DFT results

Calculations on Rh5Ge3 in Pbam with r²SCAN yield a net spin moment of 0.00 μ_B/atom.
With r²SCAN, we obtain for HfZr3Ni2 in P4mm a density of states within about 0.2 eV of the Fermi energy of 0.822 states/eV per atom.
Calculations on Al on the Ti site (Al_{Ti}) in magnesium aluminum titanium oxide MgAl2TiO6 in No. 146 with r²SCAN with HSE06 band edges yield a number of unpaired electrons per defect of charge +2 of 1, a number of unpaired electrons per defect of charge +1 of 0.00, a number of unpaired electrons per defect of charge 0 of 1 and a number of unpaired electrons per defect of charge -1 of 0.00.
Calculations on Hg on the Te site (Hg_{Te}) in magnesium mercury telluride MgHg3Te4 in No. 215 with HSE yield a double donor level (1+/2+) above Ev of 0.75 eV, a double donor level (1+/2+) below Ec of 0.01 eV, a donor level (0/1+) above Ev of 0.77 eV and a donor level (0/1+) below Ec of 0.00 eV.
With r²SCAN+rVV10, we obtain for TiSbO3Cl in No. 12 a calculated lowest direct bandgap including spin-orbit interaction of 2.16 eV.
With r²SCAN, we obtain for the platinum rhodium fluoride PtRhF6 in No. 2 a mean net atomic charge of Pt from Bader analysis of 1.70 e, a mean net atomic charge of Rh from Bader analysis of 1.72 e and a mean net atomic charge of F from Bader analysis of -0.57 e.
Calculations on BeCd3TeS3 in No. 160 with PBEsol+D3 yield a heat of formation of -0.63 eV atom⁻¹.
With r²SCAN+rVV10 with HSE06 band edges, we obtain for a zinc sulfide (110) (F-43m)/lead titanate (100) (P4mm) heterostructure a VBO (film relative to the substrate) of 0.568 eV and a CBO (film relative to the substrate) of 1.11 eV.
With r²SCAN, we obtain for SrRhCu2Ga4 in R-3m a L* (CIELAB colour) of 78, a colour parameter a* of 5, a b* of 14 and a colour coordinate C* (CIELAB) of 15.
Calculations on the mercury zinc telluride HgZnTe2 in No. 122 with HSE yield a calculated band gap Eg of 0.98 eV.
With r²SCAN+rVV10, we obtain for La4SiAs2Se in No. 10 a La 5d PDOS per atom integrated over occupied states of 2.0, a La 4f PDOS per atom integrated over occupied states of 0.2, a La 4f-band center vs. EF (occupied states) of -1.53 eV, a Si 3p PDOS per atom integrated over occupied states of 3.1, a Si 3p-band center vs. EF (occupied states) of -0.84 eV and an As 4s PDOS per atom integrated over occupied states of 1.5.
With r²SCAN, we obtain for CaBiO(PO4) in No. 2 (at 300 kelvin) a median mean free path of heat-carrying phonons of 25 nm, a median group velocity vg of the heat carriers of 2.4 km/s and a median lifetime of heat-carrying phonons of 8.9 ps.